Simulation summary

Ba2SrIn2 [C2/m] by r²SCAN → g(EF) 0.61 per eV per atom
Eu3In2O7 [Cmc2_1] by r²SCAN → g(EF) 1.00 per eV per atom
Zr3Ru2Ga4 [C2/m] by r²SCAN → g(EF) 0.65 per eV per atom
YMg2Rh2 [P4/mbm] by r²SCAN → g(EF) 0.30 per eV per atom